{"compound": "Cu3Au-type PdAu3", "method": "EAM (force field)", "conventional cell volume (4 atoms) [Å³]": 65.57, "volume per atom [Å³]": 16.39}
{"compound": "Hf2 Mo1 N4 Zr1", "space_group": "P3m1", "method": "GGA-PBEsol", "conventional cell volume [Å³]": 91.12, "number of atoms in the cell": 8}